First-principles data

Within r2SCAN meta-GGA, Co3CuGe4 (Pm) is found to have a unit-cell volume (8 atoms) of 106.6 Å³.

Within HSE06 hybrid DFT, Li2PdC2O6 (P-1, No. 2) is found to have a unit-cell volume (11 atoms) of 126.2 Å³ and a volume per atom of 11.47 Å³.

BeV2SiO8 (C2) was studied in r2SCAN meta-GGA, where its unit-cell volume (24 atoms) equals 408.7 Å³.

Within DFT-LDA, K2ClI (R-3m) is found to have a unit-cell volume (hexagonal axes) of 396.6 Å³ and a number of formula units Z of 3.

thorium diantimonide (P4/nmm, No. 129) was studied in DFT-LDA, where its unit-cell volume equals 168.4 Å³ and its number of formula units Z equals 2.

Within DFT (PBEsol), VZnF6 (R-3m, No. 166) is found to have a unit-cell volume (hexagonal axes) of 260.4 Å³ and a number of atoms in the cell of 24.

Bi8O8Te3Se (C2/m, No. 12) was studied in r²SCAN+D4, where its unit-cell volume (Z = 2) equals 787.4 Å³.

Bi2CdBaRb2 (Pmc21, No. 26) was studied in r²SCAN+rVV10, where its unit-cell volume equals 465.7 Å³ and its number of atoms in the cell equals 12.

BiPtMgLi (F-43m, No. 216) was studied in BLYP, where its unit-cell volume (Z = 4) equals 320.6 Å³.

Within DFT-LDA, GaInMg3O6 (R3m, No. 160) is found to have a unit-cell volume (hexagonal axes, 33 atoms) of 378.0 Å³.

CdZnGe2P4 (I-4) was studied in r2SCAN meta-GGA, where its unit-cell volume equals 338.6 Å³ and its number of atoms in the cell equals 16.

BiTe2 (C2/m, No. 12) was studied in r²SCAN+D4, where its unit-cell volume (12 atoms) equals 426.8 Å³.

Within optB88-vdW, NiRhHg3Mg (C2/m, No. 12) is found to have a unit-cell volume (12 atoms) of 251.9 Å³.

Ir7Co5 (Cmmm, No. 65) was studied in PET-OMat-S (machine-learned potential), where its unit-cell volume equals 312.7 Å³ and its number of atoms in the cell equals 24.

Within DFT (PBEsol), PbCoIrO6 (P-31m, No. 162) is found to have a unit-cell volume (18 atoms) of 213.2 Å³.

Hf2CuAl (P4/mmm) was studied in DFT (PBE), where its unit-cell volume equals 71.09 Å³, its number of formula units Z equals 1 and its volume per atom equals 17.77 Å³.

InScDy2O (P4/mmm, No. 123) was studied in r2SCAN meta-GGA, where its unit-cell volume (5 atoms) equals 104.4 Å³.

Within r2SCAN meta-GGA, WTiP (P-62m, No. 189) is found to have a unit-cell volume of 128.5 Å³, a number of atoms in the cell of 9 and a volume per atom of 14.28 Å³.

Within HSE06 hybrid DFT, Lu4PAsBiSb (P2/m, No. 10) is found to have a unit-cell volume of 203.5 Å³, a number of formula units Z of 1 and a volume per atom of 25.44 Å³.

Co2ClF3 (C2/m) was studied in r²SCAN+U+rVV10, where its unit-cell volume (144 atoms) equals 2045 Å³.

Cu2MgSiSSe3 (Cm, No. 8) was studied in DFT (PBEsol), where its unit-cell volume equals 330.7 Å³ and its number of atoms in the cell equals 16.

Within HISS, TcRb2CsO4 (I-4, No. 82) is found to have a unit-cell volume of 363.2 Å³ and a number of formula units Z of 2.

Cd2SeTe (P3m1) was studied in WC, where its unit-cell volume equals 125.2 Å³ and its number of atoms in the cell equals 4.

Within r²SCAN+rVV10, calcium orthostannate (Pbam, No. 55) is found to have a unit-cell volume of 180.6 Å³ and a number of formula units Z of 2.

Gd3CuS5 (Cmc21) was studied in DFT (PBE), where its unit-cell volume equals 751.3 Å³ and its number of atoms in the cell equals 36.

Be7Al2C2N4 (R-3c) was studied in r2SCAN meta-GGA, where its unit-cell volume (hexagonal axes) equals 700.2 Å³ and its number of formula units Z equals 6.

Within BEEF-vdW, Cd3S2Te (I-4m2, No. 119) is found to have a unit-cell volume (Z = 2) of 358.6 Å³ and a volume per atom of 29.88 Å³.

monoclinic germanium phosphide was studied in OFR2, where its unit-cell volume equals 512.4 Å³, its number of formula units Z equals 12 and its volume per atom equals 21.35 Å³.

Within r2SCAN meta-GGA, Sn4AlPd3Sr2 (P-4m2, No. 115) is found to have a unit-cell volume (10 atoms) of 234.6 Å³.

Within Vashishta (force field), 14H-SiC (P3m1) is found to have a unit-cell volume (Z = 14) of 288.9 Å³.

orthorhombic dicalcium silicide (Pnma, No. 62) was studied in PBE+D3(BJ), where its unit-cell volume (12 atoms) equals 323.4 Å³ and its volume per atom equals 26.95 Å³.

AcGaO3 (Cmcm) was studied in HSE06 hybrid DFT, where its unit-cell volume (20 atoms) equals 320.6 Å³.